We ran GW (G0W0 from r2SCAN) on ScZn3AlO6 [R3m, no. 160] (at 3 GPa) and found that its theoretical lowest direct band-gap energy E_dir is 4.223 eV.

We ran HLE16 on RbLuRuH6 [F-43m, no. 216] and found that its theoretical lowest direct band-gap energy E_dir is 2.668 eV.

We ran DFT-LDA on In5Ga3P4As4 [Cm] (remark: doubtful: the gap is so narrow that the bands may be crossed or inverted) and found that its theoretical lowest direct band-gap energy E_dir is 0.076 eV.

We ran GW (G0W0 from r2SCAN) on Mg2SiO4 [P-3m1, no. 164] (+1.5% biaxial strain in the (0001) plane) and found that its theoretical lowest direct band-gap energy E_dir is 7.687 eV. In experiments on unstrained Mg2SiO4 (forsterite, Pnma), the band gap is 8.7 eV (300 K, normal-incidence specular reflectance).